Computed values

When YbClF [P4/nmm] is calculated with r2SCAN + SOC (remark: The undoped crystal's own electrons and holes change the coefficient by 10 μV/K or more up to 10¹⁹ per cm³ at 300 K, up to 10²¹ at 600 K and up to 10²¹ at 900 K, and the second set's often at heavier doping and lower temperature too. Those values, of which some even have their sign reversed, hang on the gap, and on giving electrons and holes the same relaxation time. r2SCAN usually makes a gap too narrow. HSE06 gives these bands a gap of 2.61 eV; The holes are so heavy that they may hop rather than move in bands, which the calculation assumes), the undoped electrical conductivity over relaxation time at 600 K is 0.51 ×10¹⁸ per Ω m s and the undoped electrical conductivity over relaxation time at 900 K is 3.6 ×10¹⁸ per Ω m s.
When HfGeSe [P4/nmm] is calculated with HSE06 + SOC, the undoped electrical conductivity over relaxation time at room temperature is 83 ×10¹⁸ per Ω m s, the undoped electrical conductivity over relaxation time at 600 K is 130 ×10¹⁸ per Ω m s and the undoped electrical conductivity over relaxation time at 900 K is 170 ×10¹⁸ per Ω m s.
We ran HSE06 + SOC on InSbSe2 [R-3m] and found that its undoped electrical conductivity over relaxation time at room temperature is 14 ×10¹⁸ per Ω m s, its undoped electrical conductivity over relaxation time at 600 K is 23 ×10¹⁸ per Ω m s and its undoped electrical conductivity over relaxation time at 900 K is 37 ×10¹⁸ per Ω m s.
We ran r2SCAN + SOC on BaTaSe3 [P63/mmc] (remark: The undoped crystal's own electrons and holes change the coefficient by 10 μV/K or more up to 10²¹ per cm³ at 300 K, up to 10²¹ at 600 K and up to 10²¹ at 900 K, and the second set's often at heavier doping and lower temperature too. Those values, of which some even have their sign reversed, hang on the overlap, and on giving electrons and holes the same relaxation time. r2SCAN can close a real gap) and found that its undoped electrical conductivity over relaxation time at room temperature is 98 ×10¹⁸ per Ω m s, its undoped electrical conductivity over relaxation time at 600 K is 95 ×10¹⁸ per Ω m s and its undoped electrical conductivity over relaxation time at 900 K is 93 ×10¹⁸ per Ω m s.